crystal, symmetry, functional, remark, bulk over shear modulus, longitudinal sound speed [km/s], transverse sound speed [km/s], mean sound speed [km/s], Debye temperature [K], minimum lattice thermal conductivity [W/(m K)]
FeNb₃Ta₄, "P4/mmm, No. 123", r²SCAN, "metallic, and in good metals electrons carry most of the heat", 3.49, 4.51, 2.05, 2.31, 267, 0.72
BaZr(BO3)2, R-3c, r²SCAN, -, 2.72, 5.77, 2.86, 3.21, 405, 1.1
EuTa2O6, P4/mmm, r²SCAN, -, 2.27, 6.50, 3.42, 3.83, 477, 1.3
Mg4Rh2GaSi, P-6m2, r²SCAN, "metallic, and in good metals electrons carry most of the heat", 1.94, 5.69, 3.14, 3.50, 404, 1.0
HfPdZn, Cmcm, r²SCAN, "metallic, and in good metals electrons carry most of the heat", 2.84, 4.41, 2.16, 2.42, 281, 0.74
Ag₅Mg, "R32, No. 155", r²SCAN, "metallic, and in good metals electrons carry most of the heat", 3.26, 3.82, 1.78, 2.01, 231, 0.61
Ca₇N₂Si₃, "P2/m, No. 10", r²SCAN, "metallic, and in good metals electrons carry most of the heat", 1.37, 6.51, 3.96, 4.37, 464, 1.0
AgAl₃Sr, "Cmcm, No. 63", r²SCAN, "metallic, and in good metals electrons carry most of the heat", 3.06, 4.65, 2.22, 2.50, 266, 0.65